r2SCAN+rVV10 predicts that Ba2(BO3)I (P-3m1) has a conventional cell volume (14 atoms) of 311.2 Å³.
PBEsol predicts that PtK2Sb2 (Cmcm, #63) has a cell volume V (Z = 4) of 637.0 Å³ and a volume per atom of 31.85 Å³.
MACE-MPA-0 (machine-learned potential) predicts that Ge3SnSi2N8 (Pm, #6) has a unit cell volume of 177.5 Å³ and a number of formula units Z of 1.
MACE-MPA-0 (machine-learned potential) predicts that ordered Cd0.75Hg0.25Se0.5Te0.5 (Pmm2, #25) has a unit cell volume (8 atoms) of 268.6 Å³.